compound & space group & method & result \\
\hline
C$_{5}$H$_{11}$NO$_{5}$ & Cc, monoclinic & r2SCAN+rVV10 & electrons per atom (filled shells, C 2p) 2.5; band centre from the valence band top (filled shells, C 2p) -4.85 eV; electrons per atom (filled shells, H 1s) 0.6; band centre from the valence band top (filled shells, H 1s) -5.67 eV; electrons per atom (filled shells, O 2p) 4.8; band centre from the valence band top (filled shells, O 2p) -2.91 eV \\
barium plutonium niobium oxide Ba$_{2}$PuNbO$_{6}$ & C2/m, monoclinic & r2SCAN+U & electrons per atom (filled shells, Nb 4d) 2.5; band centre from the valence band top (filled shells, Nb 4d) -5.46 eV; electrons per atom (filled shells, O 2p) 4.9; band centre from the valence band top (filled shells, O 2p) -3.99 eV \\
C$_{28}$H$_{36}$S$_{2}$ & P-1, triclinic & r2SCAN+rVV10 & electrons per atom (filled shells, C 2p) 3.2; band centre from the valence band top (filled shells, C 2p) -5.38 eV; electrons per atom (filled shells, H 1s) 0.7; band centre from the valence band top (filled shells, H 1s) -5.30 eV; electrons per atom (filled shells, S 3p) 3.9; band centre from the valence band top (filled shells, S 3p) -3.82 eV \\
Sc-Ir-Pd compound Sc$_{3}$IrPd$_{2}$ & P4/mmm, tetragonal & DFT-r2SCAN & electrons per atom (filled shells, Sc 3d) 1.8; band centre from the Fermi level (filled shells, Sc 3d) -2.78 eV; electrons per atom (filled shells, Ir 5d) 8.1; band centre from the Fermi level (filled shells, Ir 5d) -3.30 eV; electrons per atom (filled shells, Pd 4d) 9.3; band centre from the Fermi level (filled shells, Pd 4d) -3.72 eV \\
europium gadolinium oxide EuGd$_{2}$O$_{4}$ & Fd-3m, cubic & DFT-r2SCAN & electrons per atom (filled shells, Eu 5d) 0.9; band centre from the valence band top (filled shells, Eu 5d) -5.11 eV; electrons per atom (filled shells, Eu 4f) 6.9; band centre from the valence band top (filled shells, Eu 4f) -0.10 eV; electrons per atom (filled shells, Gd 5d) 1.2; band centre from the valence band top (filled shells, Gd 5d) -5.43 eV \\
yttrium nickel phosphide YNiP & P6$_{3}$/mmc, hexagonal & DFT-r2SCAN & electrons per atom (filled shells, Y 4d) 2.1; band centre from the Fermi level (filled shells, Y 4d) -2.93 eV; electrons per atom (filled shells, Ni 3d) 8.9; band centre from the Fermi level (filled shells, Ni 3d) -2.13 eV; electrons per atom (filled shells, P 3p) 4.0; band centre from the Fermi level (filled shells, P 3p) -4.01 eV \\
lanthanum gold silicide La$_{2}$Au$_{12}$Si$_{7}$ & P-3, trigonal & DFT-r2SCAN & electrons per atom (filled shells, La 5d) 2.2; band centre from the Fermi level (filled shells, La 5d) -3.17 eV; electrons per atom (filled shells, La 4f) 0.2; band centre from the Fermi level (filled shells, La 4f) -2.25 eV; electrons per atom (filled shells, Au 5d) 9.6; band centre from the Fermi level (filled shells, Au 5d) -5.42 eV \\
AuNb4P2S20 & C2/c & r2SCAN+rVV10 & electrons per atom (filled shells, Au 5d) 9.6; band centre from the Fermi level (filled shells, Au 5d) -3.03 eV; electrons per atom (filled shells, Nb 4d) 4.0; electrons per atom (filled shells, P 3p) 2.8; electrons per atom (filled shells, S 3p) 4.3; band centre from the Fermi level (filled shells, S 3p) -3.79 eV \\
hafnium copper telluride Hf$_{6}$CuTe$_{2}$ & P-62m, hexagonal & DFT-r2SCAN & electrons per atom (filled shells, Te 5p) 4.1; band centre from the Fermi level (filled shells, Te 5p) -5.53 eV \\
Ag-Ga-Al compound Ag$_{2}$Ga$_{8}$Al & C2/m, monoclinic & DFT-r2SCAN & electrons per atom (filled shells, Ag 4d) 9.7; band centre from the Fermi level (filled shells, Ag 4d) -5.62 eV; electrons per atom (filled shells, Ga 4s) 1.1; band centre from the Fermi level (filled shells, Ga 4s) -5.97 eV; electrons per atom (filled shells, Ga 4p) 2.0; band centre from the Fermi level (filled shells, Ga 4p) -3.83 eV \\
europium rhodium boride EuRh$_{3}$B$_{2}$ & P6/mmm, hexagonal & DFT-r2SCAN & electrons per atom (filled shells, Eu 5d) 1.7; band centre from the Fermi level (filled shells, Eu 5d) -3.35 eV; electrons per atom (filled shells, Eu 4f) 6.8; band centre from the Fermi level (filled shells, Eu 4f) -0.44 eV; electrons per atom (filled shells, Rh 4d) 8.2; band centre from the Fermi level (filled shells, Rh 4d) -3.37 eV \\
potassium thioantimonate (K$_{3}$SbS$_{4}$) & I-43m, cubic & r2SCAN+rVV10 & electrons per atom (filled shells, K 3p) 6.0; band centre from the valence band top (filled shells, K 3p) -12.60 eV; electrons per atom (filled shells, Sb 5s) 1.3; band centre from the valence band top (filled shells, Sb 5s) -9.95 eV; electrons per atom (filled shells, Sb 5p) 2.5; electrons per atom (filled shells, S 3p) 4.9 \\
BaZnOTe & P3m1 & r2SCAN+rVV10 & electrons per atom (filled shells, Te 5s) 1.9; band centre from the valence band top (filled shells, Te 5s) -10.61 eV; electrons per atom (filled shells, Te 5p) 5.2; band centre from the valence band top (filled shells, Te 5p) -1.95 eV \\
cobalt palladium selenide CoPd$_{2}$Se$_{2}$ & Ibam, orthorhombic & DFT-r2SCAN & electrons per atom (filled shells, Co 3d) 7.9; band centre from the Fermi level (filled shells, Co 3d) -2.17 eV; electrons per atom (filled shells, Pd 4d) 9.2; band centre from the Fermi level (filled shells, Pd 4d) -2.97 eV; electrons per atom (filled shells, Se 4p) 4.3; band centre from the Fermi level (filled shells, Se 4p) -5.00 eV \\
sodium cerium uranium chloride Na$_{2}$CeUCl$_{8}$ & P2/m, monoclinic & r2SCAN+U & electrons per atom (filled shells, Ce 5d) 1.5; electrons per atom (filled shells, Ce 4f) 1.2; band centre from the valence band top (filled shells, Ce 4f) -1.27 eV; electrons per atom (filled shells, U 6d) 1.6; electrons per atom (filled shells, U 5f) 3.2; band centre from the valence band top (filled shells, U 5f) -0.09 eV \\
SrRhCuIn & R3m & DFT-r2SCAN & electrons per atom (filled shells, Rh 4d) 8.7; band centre from the Fermi level (filled shells, Rh 4d) -1.93 eV; electrons per atom (filled shells, Cu 3d) 9.8; band centre from the Fermi level (filled shells, Cu 3d) -3.01 eV; electrons per atom (filled shells, In 5s) 1.4; band centre from the Fermi level (filled shells, In 5s) -6.12 eV \\
Nb$_{3}$MoSeS$_{7}$ & R3m, rhombohedral & r2SCAN+rVV10 & electrons per atom (filled shells, Nb 4d) 4.0; electrons per atom (filled shells, Mo 4d) 5.1; band centre from the Fermi level (filled shells, Mo 4d) -3.11 eV; electrons per atom (filled shells, Se 4p) 4.2; band centre from the Fermi level (filled shells, Se 4p) -3.45 eV; electrons per atom (filled shells, S 3p) 4.4 \\
Ba-Pd-Ga compound Ba$_{2}$Pd$_{3}$Ga$_{5}$ & Ibam, orthorhombic & DFT-r2SCAN & electrons per atom (filled shells, Ba 5p) 5.9; band centre from the Fermi level (filled shells, Ba 5p) -13.30 eV; electrons per atom (filled shells, Pd 4d) 9.3; band centre from the Fermi level (filled shells, Pd 4d) -3.14 eV; electrons per atom (filled shells, Ga 4s) 1.3; band centre from the Fermi level (filled shells, Ga 4s) -6.05 eV \\
Ba-Ni-Ga compound BaNiGa$_{3}$ & Cmcm, orthorhombic & DFT-r2SCAN & electrons per atom (filled shells, Ba 5p) 5.9; band centre from the Fermi level (filled shells, Ba 5p) -13.09 eV; electrons per atom (filled shells, Ni 3d) 8.9; band centre from the Fermi level (filled shells, Ni 3d) -1.67 eV; electrons per atom (filled shells, Ga 4s) 1.3; band centre from the Fermi level (filled shells, Ga 4s) -5.91 eV \\
cubic antiperovskite Ba$_{3}$SnO & - & r2SCAN+rVV10 & electrons per atom (filled shells, O 2p) 5.3; band centre from the Fermi level (filled shells, O 2p) -3.85 eV \\
magnesium tantalum niobium nitride Mg$_{2}$TaNbN$_{4}$ & P2/m, monoclinic & DFT-r2SCAN & electrons per atom (filled shells, Ta 5d) 3.0; band centre from the Fermi level (filled shells, Ta 5d) -5.08 eV; electrons per atom (filled shells, Nb 4d) 3.3; band centre from the Fermi level (filled shells, Nb 4d) -4.52 eV; electrons per atom (filled shells, N 2p) 4.4; band centre from the Fermi level (filled shells, N 2p) -4.89 eV \\
CaScBi & P4/nmm & r2SCAN+rVV10 & electrons per atom (filled shells, Sc 3d) 2.0; band centre from the Fermi level (filled shells, Sc 3d) -1.17 eV; electrons per atom (filled shells, Bi 6s) 1.7; band centre from the Fermi level (filled shells, Bi 6s) -11.32 eV; electrons per atom (filled shells, Bi 6p) 4.5; band centre from the Fermi level (filled shells, Bi 6p) -2.85 eV \\
La-Pt-Ga compound La$_{2}$Pt$_{3}$Ga$_{5}$ & Ibam, orthorhombic & DFT-r2SCAN & electrons per atom (filled shells, Ga 4s) 1.1; band centre from the Fermi level (filled shells, Ga 4s) -6.73 eV; electrons per atom (filled shells, Ga 4p) 2.1; band centre from the Fermi level (filled shells, Ga 4p) -3.27 eV \\
Cu5GaSe6 & Fmm2 & DFT-r2SCAN & electrons per atom (filled shells, Cu 3d) 9.6; band centre from the Fermi level (filled shells, Cu 3d) -2.46 eV; electrons per atom (filled shells, Ga 4s) 1.1; band centre from the Fermi level (filled shells, Ga 4s) -7.50 eV; electrons per atom (filled shells, Ga 4p) 1.7; electrons per atom (filled shells, Se 4p) 4.7 \\
C$_{7}$H$_{12}$N$_{2}$O$_{6}$ & P2$_{1}$, monoclinic & r2SCAN+rVV10 & electrons per atom (filled shells, N 2p) 4.1; band centre from the valence band top (filled shells, N 2p) -6.73 eV \\
Ca2Ni6SiB & R-3m & DFT-r2SCAN & electrons per atom (filled shells, Ni 3d) 8.9; band centre from the Fermi level (filled shells, Ni 3d) -1.90 eV; electrons per atom (filled shells, Si 3p) 3.5; band centre from the Fermi level (filled shells, Si 3p) -3.67 eV; electrons per atom (filled shells, B 2p) 3.0; band centre from the Fermi level (filled shells, B 2p) -4.04 eV \\
calcium chromium zirconium oxide Ca$_{2}$CrZrO$_{6}$ & P2$_{1}$/c, monoclinic & r2SCAN+U & electrons per atom (filled shells, Cr 3d) 3.9; band centre from the valence band top (filled shells, Cr 3d) -3.13 eV; electrons per atom (filled shells, Zr 4d) 1.9; band centre from the valence band top (filled shells, Zr 4d) -3.58 eV; electrons per atom (filled shells, O 2p) 5.1; band centre from the valence band top (filled shells, O 2p) -2.62 eV \\
SrFe$_{2}$OS$_{2}$ & Pmmn, orthorhombic & DFT-r2SCAN & electrons per atom (filled shells, Fe 3d) 6.4; band centre from the valence band top (filled shells, Fe 3d) -3.45 eV; electrons per atom (filled shells, O 2p) 5.2; band centre from the valence band top (filled shells, O 2p) -4.98 eV; electrons per atom (filled shells, S 3p) 5.1; band centre from the valence band top (filled shells, S 3p) -4.29 eV \\
tantalum germanide Ta$_{2}$Ge & I4/mcm, tetragonal & DFT-r2SCAN & electrons per atom (filled shells, Ta 5d) 4.1; band centre from the Fermi level (filled shells, Ta 5d) -2.60 eV; electrons per atom (filled shells, Ge 4s) 1.2; band centre from the Fermi level (filled shells, Ge 4s) -10.40 eV; electrons per atom (filled shells, Ge 4p) 2.9; band centre from the Fermi level (filled shells, Ge 4p) -4.68 eV \\
Ba-Pd-Bi compound BaPd$_{2}$Bi$_{2}$ & I4/mmm, tetragonal & r2SCAN+rVV10 & electrons per atom (filled shells, Bi 6p) 3.7; band centre from the Fermi level (filled shells, Bi 6p) -3.01 eV \\
α-praseodymium metaborate & - & DFT-r2SCAN & electrons per atom (filled shells, Pr 5d) 1.1; band centre from the valence band top (filled shells, Pr 5d) -3.05 eV; electrons per atom (filled shells, B 2p) 1.1; band centre from the valence band top (filled shells, B 2p) -5.37 eV; electrons per atom (filled shells, O 2p) 4.9; band centre from the valence band top (filled shells, O 2p) -3.12 eV \\
holmium indium germanide Ho$_{2}$InGe$_{2}$ & P4/mbm, tetragonal & DFT-r2SCAN & electrons per atom (filled shells, Ge 4s) 1.3; band centre from the Fermi level (filled shells, Ge 4s) -9.05 eV; electrons per atom (filled shells, Ge 4p) 2.9; band centre from the Fermi level (filled shells, Ge 4p) -3.21 eV \\